First-principles data

Formula, Space group, Method, Result
ReSi, P213, r²SCAN, Re 5d projected DOS at the Fermi level (states/eV per Re atom) 1.05; Si 3p projected DOS at the Fermi level (states/eV per Si atom) 0.10
W2V11, R-3m, r²SCAN, V 3d projected DOS at the Fermi level (states/eV per V atom) 0.53; W 5d projected DOS at the Fermi level (states/eV per W atom) 0.39
MgLaSb3, Pbcm, r²SCAN+rVV10, La 5d projected DOS at the Fermi level (states/eV per La atom) 0.20; La 4f projected DOS at the Fermi level (states/eV per La atom) 0.085; Sb 5s projected DOS at the Fermi level (states/eV per Sb atom) 0.018; Sb 5p projected DOS at the Fermi level (states/eV per Sb atom) 0.36
Zn6AuHf2, P-3m1, r²SCAN, Hf 5d projected DOS at the Fermi level (states/eV per Hf atom) 1.45; Au 5d projected DOS at the Fermi level (states/eV per Au atom) 0.18; Zn 3d projected DOS at the Fermi level (states/eV per Zn atom) 0.014
Sc4Zn3In, R-3m, r²SCAN, Sc 3d projected DOS at the Fermi level (states/eV per Sc atom) 1.33; Zn 3d projected DOS at the Fermi level (states/eV per Zn atom) 0.022; In 5s projected DOS at the Fermi level (states/eV per In atom) 0.009; In 5p projected DOS at the Fermi level (states/eV per In atom) 0.18
RhVNbTa, P4mm, r²SCAN, Ta 5d projected DOS at the Fermi level (states/eV per Ta atom) 0.53; Nb 4d projected DOS at the Fermi level (states/eV per Nb atom) 0.67; V 3d projected DOS at the Fermi level (states/eV per V atom) 0.74; Rh 4d projected DOS at the Fermi level (states/eV per Rh atom) 0.56
ordered Ta0.5Nb0.5Mn2, P-3m1, r²SCAN, Ta 5d projected DOS at the Fermi level (states/eV per Ta atom) 0.93; Nb 4d projected DOS at the Fermi level (states/eV per Nb atom) 0.97; Mn 3d projected DOS at the Fermi level (states/eV per Mn atom) 0.52
ordered SrGa0.5Al3.5, P-4m2, r²SCAN, Sr 4d projected DOS at the Fermi level (states/eV per Sr atom) 0.17; Ga 4s projected DOS at the Fermi level (states/eV per Ga atom) 0.075; Ga 4p projected DOS at the Fermi level (states/eV per Ga atom) 0.14; Al 3p projected DOS at the Fermi level (states/eV per Al atom) 0.17
Al2Pd3La, Cmcm, r²SCAN, La 5d projected DOS at the Fermi level (states/eV per La atom) 0.75; La 4f projected DOS at the Fermi level (states/eV per La atom) 0.087; Pd 4d projected DOS at the Fermi level (states/eV per Pd atom) 0.18; Al 3p projected DOS at the Fermi level (states/eV per Al atom) 0.53
SnLa4Se2S, Imma, r²SCAN+rVV10, La 5d projected DOS at the Fermi level (states/eV per La atom) 0.56; La 4f projected DOS at the Fermi level (states/eV per La atom) 0.12; Sn 5s projected DOS at the Fermi level (states/eV per Sn atom) 0.001; Sn 5p projected DOS at the Fermi level (states/eV per Sn atom) 0.18; Se 4p projected DOS at the Fermi level (states/eV per Se atom) 0.058; S 3p projected DOS at the Fermi level (states/eV per S atom) 0.040
VPt2Zn, P4/mmm, r²SCAN, V 3d projected DOS at the Fermi level (states/eV per V atom) 0.79; Pt 5d projected DOS at the Fermi level (states/eV per Pt atom) 0.22; Zn 3d projected DOS at the Fermi level (states/eV per Zn atom) 0.006
CaNiRh2B, P4/mmm, r²SCAN, Ca 3d projected DOS at the Fermi level (states/eV per Ca atom) 0.091; Ni 3d projected DOS at the Fermi level (states/eV per Ni atom) 0.94; Rh 4d projected DOS at the Fermi level (states/eV per Rh atom) 0.64; B 2p projected DOS at the Fermi level (states/eV per B atom) 0.056